First-principles data

- Li (110) [Im-3m] grown on CaF2 (111) [Fm-3m]: r2SCAN+rVV10 minimum atom–atom distance between film and substrate 1.91 Å, interface dipole 1.64 eV
- CrFe2Ir in I4/mmm, #139: r²SCAN intraband plasma frequency 5.01 eV, v_F,rms 4.01 ×10⁵ m/s, ρ_0λ product 8.63 ×10⁻¹⁶ Ω m², smallest principal plasma frequency 4.94 eV, largest intraband plasma frequency 5.15 eV, resistivity × MFP along the best axis 8.25 ×10⁻¹⁶ Ω m²
- AgAl6 in P-1: r²SCAN interband part of Im ε(ω) at a photon energy of 3 eV 10, interband part of Im ε(ω) at a photon energy of 5 eV 1.9
- GeAs4Te7 in P-3m1, #164, As vacancy (V(As)), Wyckoff position 2d (1/3, 2/3, 0.16), most favorable growth conditions for the defect: r2SCAN+rVV10 with HSE06 band edges formation energy for E_F in the middle of the band gap -0.54 eV
- BaSiTe3 in P-1, #2: r2SCAN+SOC (remark: The undoped crystal's own electrons and holes change the coefficient by 10 μV/K or more up to 10¹⁸ per cm³ at 900 K, and the second set's often at heavier doping and lower temperature too. Those values hang on the gap, and on giving electrons and holes the same relaxation time. r2SCAN usually makes a gap too narrow. HSE06 gives these bands a gap of 1.43 eV) Seebeck coefficient along the maximum-conductivity direction at zero doping and T = 600 K 233 μV/K, Seebeck coefficient along the maximum-conductivity direction at zero doping and T = 900 K 65 μV/K, Seebeck coefficient S of the undoped material at 600 K along the axis of second-highest conductivity 100 μV/K, Seebeck coefficient S of the undoped material at 900 K along the axis of second-highest conductivity -48 μV/K, undoped Seebeck coefficient along the third-best conducting direction at 600 K -589 μV/K, undoped Seebeck coefficient along the third-best conducting direction at 900 K -392 μV/K
- monoclinic LaTaO4 in P2_1/c, #14, N atom occupying an O lattice site (N(O)), 4e Wyckoff site, (x, y, z) = (0.33, 0.67, 0.95): r2SCAN with HSE06 band edges zero-phonon line (ZPL) for electron capture at q = 0 3.19 eV, avg. phonon energy (e⁻ capture at q = 0) 51 meV, peak photon energy emitted if electron capture by the 0 charge state is radiative 2.08 eV
- Cu5In in C2/m, #12: r²SCAN ε_1 at 633 nm -12, imaginary part of the dielectric function at 633 nm 2.7
- Tl2TiO3 in Pnma, #62, n-type conduction: HSE06+SOC highest power factor normalised by the relaxation time at 300 K with a Seebeck coefficient of magnitude no less than 100 microvolts per K 2.9 ×10¹⁰ W/(m K² s), highest power factor normalised by the relaxation time at 600 K with a Seebeck coefficient of magnitude no less than 100 microvolts per K 19 ×10¹⁰ W/(m K² s)
- C6H14O9 in C2/c, #15: HSE06 theoretical electronic band gap 6.95 eV
- Al2SeO6 in Pnnm, at 600 K: r²SCAN κ_L along a 9.5 W m-1 K-1, b-direction phonon thermal conductivity k_ph 13 W m-1 K-1, c-axis lattice thermal conductivity 12 W m-1 K-1
- PtCu2Zn in I-4m2: r²SCAN electron occupation of the 5d subshell per platinum atom 9.3, Pt 5d-band center vs. E_F (occupied states) -3.45 eV, electron occupation of the 3d subshell per copper atom 9.8, Cu 3d-band center vs. E_F (occupied states) -2.93 eV, electron occupation of the 3d subshell per zinc atom 10, Zn 3d-band center vs. E_F (occupied states) -7.52 eV
- C20H18O2N4 in C2/m: HSE06+D3 average volume per atom 9.9 A^3/atom
- Co6ZnGaGe4 in P6/mmm, #191: HSE06 (remark: doubtful: the cells may be in different spin or electronic states, so their differences needn't come from the stated change) enthalpy of formation -0.02 eV atom⁻¹
- ordered Mg0.5Hg0.5Te in I-42d, #122, Mn atom occupying a Mg lattice site (Mn(Mg)): r2SCAN+rVV10 with HSE06 band edges (+1/0) donor level above the valence band 0.04 eV, (+1/0) donor level below the conduction band 1.59 eV
- Cu2HgSiS4 in I-42m, at 300 K: r²SCAN median mean free path Λ of thermal energy carriers 40 nm, v_median of heat-carrying phonons 1.7 km/s, median heat-carrier lifetime 19 ps
- MgCaTe2 in P4/mmm, #123: r2SCAN0 theoretical electronic band gap 1.70 eV
- PtNiS4 in P2/m, #10, two-dimensional structure, number of layers: 1: r2SCAN+D3(BJ) conduction band minimum below the vacuum level 5.54 eV
- Zr3Au5 in P4/mmm, #123: r²SCAN DOS at E_F with SOC 0.47 per eV per atom
- amorphous hafnium strontium zirconium aluminum oxide (Hf0.35Sr0.23Zr0.22Al0.2O1.67): r2SCAN+rVV10 (remark: a learned potential made the glass) gravimetric density 6.188 g/cm3, Young's modulus of elasticity 115.009 GPa, mean number of nearest neighbours around a cation 6.040, average distance between bonded atoms 2.197 Å, energy of formation from the elements -3.549 eV atom⁻¹
- Y3RhPd2Sn3 in P-62m, #189, 119Sn Mössbauer parameters: r²SCAN isomer shift at Sn nuclei (CaSnO3 or SnO2 standard) 1.67 mm/s, Sn quadrupole splitting 0.40 mm/s, V_zz(Sn) -4.85 ×10²¹ V/m², Sn quadrupolar asymmetry parameter η_Q 0.07
- NiAl3 in Pmmm, #47, (010) in-plane biaxial strain of -0.8%: HSE06 theoretical electronic band gap 0.00 eV; vs measured: unstrained NiAl3 (Pnma): band gap = 0 eV (metallic, no gap)
- Rb2(PF6)Cl in C2/m, #12: r²SCAN energy separation between the two highest valence bands 0.09 eV
- ilmenite CdSnO3, (10-10) in-plane biaxial strain of +2.4%: HSE06 theoretical electronic band gap 2.62 eV; vs measured: unstrained CdSnO3 (ilmenite, R-3): band gap = 3.07 eV
- TiFe4Si3 in P4/mmm, #123, mobile holes (h⁺): r2SCAN+SOC (remark: The undoped crystal's own electrons and holes change the coefficient by 10 μV/K or more up to 10¹⁹ per cm³ at 300 K, up to 10²⁰ at 600 K and up to 10²⁰ at 900 K, and the second set's often at heavier doping and lower temperature too. Those values hang on the gap, and on giving electrons and holes the same relaxation time. HSE06 gives these bands a gap of 1.10 eV) highest power factor normalised by the relaxation time at 300 K with a Seebeck coefficient of magnitude no less than 100 microvolts per K 11 ×10¹⁰ W/(m K² s)